ScGa$_{7}$P$_{8}$ (space group F$\bar{4}$3m)
functional: r²SCANh
static dielectric constant: 11.4

Ru3CoNi2 (space group Pmmm), on the lattice of Fe3CoNi2
functional: PET-OMat-S (machine-learned potential)
wavenumber of the lowest-lying optical phonon at the Brillouin zone centre (negative if imaginary): 121.5 1/cm

MgAu2ZnGa (space group P3m1)
functional: r2SCAN meta-GGA
calculated electronic band gap: 0.00 eV

U2Np3O10 (space group P-1)
functional: r²SCAN+U shifted to the HSE06 gap
calculated absorption onset relative to the band gap: 0.17 eV
direct optical absorption onset E$_{onset}$ at 10 μm⁻¹: 2.19 eV
direct-transition absorption coefficient α(589 nm): 6.4 per μm
limiting efficiency of a 0.5-micrometre-thick solar cell based on the direct absorption spectrum: 20.7 %

glassy SiSrTaON (21.4 at.% Si, 11.5 at.% Sr, 6.7 at.% Ta, 39.3 at.% O and 21.2 at.% N)
functional: HSE06 hybrid DFT
remark: a learned potential made the glass
calculated E$_{g}$ (with band tails): 3.732 eV

Mg$_{2}$GeSiN$_{4}$ (space group Pmn2$_{1}$), Sb dopant on a Ge site
functional: r²SCAN with HSE06 band edges
zero-phonon line energy E$_{ZPL}$ for capture of a hole by the defect with charge 0: 2.89 eV
relaxation energy for hole capture in charge state 0: 1.23 eV
mean energy of the phonons coupled to hole capture by a centre of charge 0: 67 meV
Huang–Rhys factor (lower bound) for hole capture in the 0 charge state: 18.4
classical activation energy for non-radiative capture of a hole by the defect with charge 0: 0.56 eV
luminescence peak if a centre of charge 0 captures a hole radiatively: 1.66 eV

Ti2VMoN2 (space group Imm2)
functional: DFT (PBEsol)
wavenumber of the lowest-lying optical phonon at the Brillouin zone centre (negative if imaginary): 157.3 1/cm

MgHfZnIn (space group Pmmm)
functional: r2SCAN meta-GGA
single-crystal elastic constant C11: 152 GPa
single-crystal elastic constant C12: 69.9 GPa
single-crystal elastic constant C13: 60.5 GPa
single-crystal elastic constant C22: 159 GPa
single-crystal elastic constant C23: 40.6 GPa
single-crystal elastic constant C33: 140 GPa

K$_{2}$MoF$_{5}$ (space group C2/c)
functional: r²SCAN+U shifted to the HSE06 gap
direct optical absorption onset E$_{onset}$ at 1 μm⁻¹: 5.07 eV
calculated absorption onset relative to the band gap: 1.06 eV
direct-transition absorption coefficient α(589 nm): 0.00 per μm
limiting efficiency of a 0.5-micrometre-thick solar cell based on the direct absorption spectrum: 0.0 %

Sc3AuAl3Ge2 (space group P-62m)
functional: r2SCAN meta-GGA
single-crystal elastic constant C11: 154 GPa
single-crystal elastic constant C12: 79.2 GPa
single-crystal elastic constant C13: 68.6 GPa
single-crystal elastic constant C33: 189 GPa
single-crystal elastic constant C44: 73.3 GPa

ZrCo3B2 (space group R-3m)
functional: r2SCAN meta-GGA
formation energy: -0.48 eV per atom

WMoRuCu (space group Pmm2)
functional: DFT-LDA
mean atomic volume: 13.7 A^3/atom

Mg$_{3}$Y$_{3}$AuSi$_{2}$ (space group P$\bar{6}$2m)
functional: r2SCAN meta-GGA
remark: without LO-TO splitting
highest Γ-point phonon frequency: 302 1/cm

Ca$_{2}$FePdO$_{6}$ (space group P2$_{1}$/c)
functional: r2SCAN meta-GGA
density: 5.11 g/cm^3
energy above the convex hull of competing phases: 38 meV per atom
E$_{coh}$: 4.94 eV per atom

Hf$_{3}$VNi$_{4}$ (space group P4/mmm)
functional: r2SCAN meta-GGA
remark: doubtful
orbital moment of the most magnetic element: 0.013 μB

TiAg$_{2}$Al$_{5}$ (space group I4/mmm)
functional: r2SCAN meta-GGA
mean atomic volume: 16.0 A^3/atom